DFT results

Compound; Symmetry; Functional; Remark; net magnetization [Bohr magnetons per atom]
CsZnGaS3; Amm2; DFT-r2SCAN; -; 0.00
SrCuMn2O6; C2/m; DFT-r2SCAN; -; 0.00
ThFe2C2; I4/mmm; DFT-r2SCAN; the magnetic order is undecided; 0.00
Ba3Ge2O7; C2; DFT-HSE06; -; 0.00
Ti15Ga2Sn3; R3m; DFT-PBE; -; 0.00
KMgAl2P3; Ama2; DFT-r2SCAN; -; 0.00
CaTeBrF; P2221; r²SCAN+rVV10; -; 0.00
AgRh; P4/mmm; DFT (LDA); doubtful; 0.13